{"compound": "ZrTa", "space_group": "P4/nmm, no. 129", "method": "r2SCAN meta-GGA", "orbital-resolved DOS at EF for Zr 4d (eV⁻¹ per Zr atom)": 1.24, "orbital-resolved DOS at EF for Ta 5d (eV⁻¹ per Ta atom)": 0.87}